hcp chromium monohydride was studied in PBE+D3, where its bulk elastic modulus equals 267 GPa. In the lab, CrH (P63/mmc) shows a bulk modulus of 248 GPa (298 K, DAC XRD compression).
Within r2SCAN+rVV10, the cubic BaF₂(111)/SiO₂(100) [P4₃2₁2] interface is found to have a minimum interfacial distance of 1.61 Å.
Within HSE06 hybrid DFT, ordered Ba₀.₅Ca₀.₅TiO₃ (Amm2, #38) (remark: without LO-TO splitting) is found to have a maximum zone-center phonon frequency (no LO-TO splitting) of 773 cm-1.
a Bi(0001) coating on Ca-terminated CaZrO₃(010) was studied in r2SCAN+rVV10 with HSE06 band edges, where its Schottky barrier Φn equals 2.90 eV.
A two-dimensional crystal of Pt₃TeS₅ (Cm, #8) (2 layers) was studied in rVV10, where its cleaving energy equals 0.53 J/m².
RhAs₄ (P2₁/c, #14) was studied in r2SCAN meta-GGA, where its formation enthalpy equals -0.29 eV atom⁻¹.
Within r2SCAN meta-GGA, Ti4Sn2N (I4/mmm) is found to have an unscreened intraband plasma energy of 2.75 eV, a smallest principal Drude plasma energy ħω_p of 2.62 eV, an energy of the lowest-lying plasmon of 16.04 eV, a solar absorptance of an opaque sample of 48 %, a T_vis of a 10 nm film of 27 % and a hyperbolic window width of 0.00 eV.
Within r2SCAN meta-GGA, KPtO3 (R-3) is found to have a C11 of 154 GPa, a C12 of 94.4 GPa, a C13 of 41.0 GPa, a C33 of 99.9 GPa, a C44 of 29.0 GPa and a C14 of 5.1 GPa.
C₂₄H₂₄B₂O₆ (P1̄, #2) was studied in r2SCAN+rVV10, where its B-site Vzz equals 2.55 ×10²¹ V/m², its EFG asymmetry parameter η at the B site equals 0.92, its B NQCC (absolute value) equals 2.51 MHz and its highest nuclear quadrupole resonance frequency of boron equals 1.42 MHz.
Au₂Mg₃ (R3̄m, #166) was studied in SevenNet-l3i5 (machine-learned potential), where its formation enthalpy equals -0.34 eV atom⁻¹.
119Sn Mössbauer spectroscopy of Ta₃Nb₄Sn (P4/mmm, #123) was studied in r2SCAN meta-GGA, where its isomer shift at Sn nuclei (CaSnO₃ or SnO₂ standard) equals 1.40 mm/s, its Mössbauer quadrupole splitting of tin equals -0.16 mm/s, its Sn-site Vzz equals 1.98 ×10²¹ V/m² and its EFG asymmetry parameter η at the Sn site equals 0.00.
Electron carriers in ZnInAlO₄ (Cmcm, #63) was studied in r2SCAN with spin–orbit coupling, where its Seebeck coefficient at 600 K and a carrier concentration of 1e+18 cm⁻³ equals -422 uV/K, its Seebeck coefficient at 600 K and a carrier concentration of 1e+19 cm⁻³ equals -230 uV/K and its Seebeck coefficient at 600 K and a carrier concentration of 1e+20 cm⁻³ equals -80 uV/K.
LaCuZn (Pmma, #51) was studied in r2SCAN meta-GGA, where its Zn 3d PDOS per atom integrated over occupied states equals 9.9 and its occupied Zn 3d band center relative to the Fermi level equals -7.35 eV.
The (0001) surface of calcium nitride bromide (R3̄m, #166) was studied in r2SCAN meta-GGA, where its specific surface energy equals 0.54 J/m².
VPdAu₂ (P2₁/m, #11) was studied in r2SCAN meta-GGA, where its bulk elastic modulus equals 152 GPa.
La2NiBi4 (P-4m2) was studied in r2SCAN+rVV10, where its shear modulus equals 31.4 GPa, its Young's modulus (Y) equals 80.7 GPa, its Poisson's ratio equals 0.29, its density equals 9.52 g cm⁻³, its bulk modulus (K) equals 61.4 GPa and its universal anisotropy factor AU equals 0.50.